Calculated properties

| crystal | symmetry | system | theory | result |
|---|---|---|---|---|
| ScTiRuFe | #216 | - | MACE-MPA-0 (machine-learned potential) | bulk modulus 159 GPa |
| Na₃GaH₆ | #36 | - | r²SCAN with spin–orbit coupling | valence spin splitting 0.00 meV; conduction spin splitting 6 meV |
| Y2Ni3ZnSn4 | P-4m2 | - | r²SCAN | absorption of a small sphere in water (400 to 700 nm) 15 μm²/μm³; absorption of a small sphere in water (700 to 1350 nm) 8.1 μm²/μm³ |
| Ni4CuGe | C2/m | - | r²SCAN | reflectance (450 nm) 52 %; reflectance (550 nm) 56 %; reflectance (633 nm) 61 %; reflectance (650 nm) 62 % |
| BaCuBiS₃ | #11 | +1.5% axial strain in the [010] direction | GGA-PBEsol | energy relative to the unstrained cell 1.367 meV/atom; uniaxial stress, positive in tension 1.240 GPa |
| Na4Pd2O | P4/nmm | - | phonons alone in PBEsol, at 300 K | mean free path of electrons at 300 K 22.6 nm |
| IrPd2In4 | I4/mmm | - | r²SCAN | electrons per atom (filled shells, Ir 5d) 8.2; band centre from the Fermi level (filled shells, Ir 5d) -2.74 eV; electrons per atom (filled shells, Pd 4d) 9.4; band centre from the Fermi level (filled shells, Pd 4d) -3.60 eV; electrons per atom (filled shells, In 5s) 1.0; band centre from the Fermi level (filled shells, In 5s) -6.73 eV |
| AgCu₂PSe₄ | #121 | Ni dopant on a Cu site, growth conditions giving the lowest defect formation energy | r²SCAN with HSE06 band edges | formation energy with Fermi level in mid gap 0.91 eV |
| Rb₂ZnSnSe₄ | #121 | - | r²SCAN+rVV10 | volume 28.6 Å³/atom |
| Ca₄GeP | #123 | - | r²SCAN | elastic constant (C11) 78.4 GPa; elastic constant (C12) 36.7 GPa; elastic constant (C13) 14.8 GPa; elastic constant (C33) 99.2 GPa; elastic constant (C44) 20.1 GPa; elastic constant (C66) 43.5 GPa |
| TiMnIr6 | P4/mmm | - | r²SCAN with spin–orbit coupling | magnetic anisotropy constant -6.05 MJ/m³; magnetic anisotropy energy -4.3 meV per magnetic atom |
| TiTa₃Mn₄ | #123 | - | r²SCAN | magnetisation 0.048 T; spin polarisation at Fermi level -55 % |
| Nd₅AsSe₄ | #71 | - | r²SCAN | density 6.89 g/cm³; energy above competing phases 8 meV/atom; states at Fermi level 0.46 per eV per atom |
| VAu3 | P4/mmm | - | r²SCAN+rVV10 | computed band gap 0.00 eV |
| EuCuSF | #129 | - | r²SCAN | net magnetic moment 1.75 μB/atom |
| SrHfTe3 | C2/m | - | r²SCAN+rVV10 | shear modulus 17.3 GPa; Young's modulus 42.8 GPa; Poisson ratio 0.24; density 5.92 g/cm³; hydrostatic bulk modulus 25.3 GPa; universal anisotropy index 0.97 |